Simulation summary

GeInSe3 (R-3, #148); G0W0@r²SCAN; calculated difference between the direct and fundamental G0W0 band gaps without excitonic effects: 0.37 eV